| Formula | Symmetry | Functional | Remark | Result |
|---|---|---|---|---|
| Cs3K2NaP3H3 | R3 | DFT-r2SCAN | - | unit cell volume (hexagonal axes) 1091 Å³; number of formula units Z 3; volume per atom 30.30 Å³ |
| Mg2CdCo3O6 | P3m1 | PET-OMat-S (machine-learned potential) | - | unit cell volume (12 atoms) 124.7 Å³; volume per atom 10.39 Å³ |
| rhombohedral Ge2STe | R3m | DFT-r2SCAN | doubtful: it relaxed to a cell whose proportions differ from the given one's by over 8% | cell volume (hexagonal axes) 293.3 Å³; number of formula units Z 3 |
| EuI2 | P21/c | r2SCAN+rVV10 | - | volume of the unit cell 477.8 Å³; number of atoms in the cell 12 |